DFT results

At the r²SCAN level, the (102) magnesium silicon arsenide surface in #112 (remark: may be polar) shows a specific surface energy of 0.7 J/m^2. At the r2SCAN+rVV10 level, the (13-3) lithium tetrabromogallate surface in #14 (terminated by 0.5 Br (out of LiGaBr4) over a half-occupied layer of LiGaBr4, LiGaBr3.5 (out of LiGaBr4) and LiGaBr4) shows a specific surface energy of 0.1 J/m^2. At the r2SCAN+rVV10 level, the (310) Sn3GaSb surface in #12 shows a specific surface energy of 0.7 J/m^2. At the PBEsol level, the (100) NbYAsO surface in #129 (9.8 Å film) shows a specific surface energy of 1.7 J/m^2. At the r²SCAN level, the (11-20) Sn2PdPt3La2 surface in #156 (4.6 Å film) shows a specific surface energy of 1.0 J/m^2. According to r²SCAN, the (110) wurtz-stannite MgCu2SiSe4 surface has a specific surface energy of 0.3 J/m^2. According to WC, the (001) Zr4YN4 surface in #87 (9.1 Å film) (remark: doubtful: it includes the strain energy of another functional's geometry) has a specific surface energy of 1.7 J/m^2. At the r²SCAN level, the (111) surface of Ni9Sn in P4/m shows a specific surface energy of 2.0 J/m^2. According to r2SCAN+rVV10, the (0001) SnSb2Te4 surface in #186 has a specific surface energy of 0.2 J/m^2. According to r2SCAN+rVV10, the (01-12) In2Na4Te3 surface in #166 has a specific surface energy of 0.3 J/m^2. At the r²SCAN level, the (10-11) Sn2SrBa3O6 surface in #164 (remark: perhaps lowered by a distortion) shows a specific surface energy of 0.6 J/m^2. At the SOGGA level, the (11-20) AlNbZrC surface in #187 (4.8 Å film) (remark: doubtful: it includes the strain energy of another functional's geometry) shows a specific surface energy of 2.5 J/m^2. At the r²SCAN level, the (10-10) Ga2Ti6O surface in #164 shows a specific surface energy of 2.0 J/m^2. According to HSE12s, the (100) Zn3Ni7 surface in #12 (12.4 Å film) (remark: doubtful: it includes the strain energy of another functional's geometry) has a specific surface energy of 0.0 J/m^2. According to r²SCAN, the (10-1) Wadsley–Roth WNb12O33 surface has a specific surface energy of 0.9 J/m^2. According to r²SCAN, the (11-20) potassium hexahydroxyplumbate surface in #148 (terminated by a half-occupied layer of H over O, a half-occupied layer of H and O) has a specific surface energy of 0.3 J/m^2. According to r²SCAN, the (10-1) MoGa7Si8O28 surface in #1 has a specific surface energy of 1.1 J/m^2. According to WC, the (001) surface of Au8AgIn2 in Immm (17.7 Å film) (remark: doubtful: it includes the strain energy of another functional's geometry) has a specific surface energy of 1.3 J/m^2. At the r²SCAN level, the (01-12) Ir2Ba4O9 surface in #164 shows a specific surface energy of 0.5 J/m^2. According to r2SCAN+U+rVV10, the (10-1) surface of CuPd(HCO3)(NO3)3 in P21 (remark: perhaps lowered by a distortion) has a specific surface energy of 0.3 J/m^2. According to r2SCAN+rVV10, the (110) Sb3Te2S2 surface in #12 (remark: perhaps lowered by a distortion) has a specific surface energy of 0.2 J/m^2. At the r²SCAN level, the (201) Co3Fe13 surface in #123 shows a specific surface energy of 2.7 J/m^2. At the r2SCAN+rVV10 level, the (102) dicesium telluride surface in #62 shows a specific surface energy of 0.3 J/m^2. According to r2SCAN+SOC, the (110) PdPtCa2 surface in #225 (9.7 Å film) has a specific surface energy of 0.9 J/m^2. At the r²SCAN level, the (221) Ag3Li surface in #221 shows a specific surface energy of 0.9 J/m^2. According to r2SCAN+rVV10, the (114) surface of HgCd3Te4 in P-4m2 (ending in HgCd3Te4 over HgCd3Te4) has a specific surface energy of 0.3 J/m^2. At the r2SCAN+rVV10 level, the (0001) C14 Os2Y surface in #194 shows a specific surface energy of 2.5 J/m^2. According to r²SCAN, the (110) Cu2C3Se3 surface in #2 has a specific surface energy of 0.2 J/m^2. At the r²SCAN level, the (120) surface of CaCoO3 in Pnma shows a specific surface energy of 0.9 J/m^2. At the r²SCAN level, the (100) CoNbAs surface in #62 (terminated by Nb over Co) shows a specific surface energy of 1.9 J/m^2. At the r²SCAN level, the (221) surface of WRe3Fe4P4 in Pmc21 (no spin) shows a specific surface energy of 2.5 J/m^2. According to r2SCAN+D4, the (01-11) TeS surface in #152 has a specific surface energy of 0.2 J/m^2.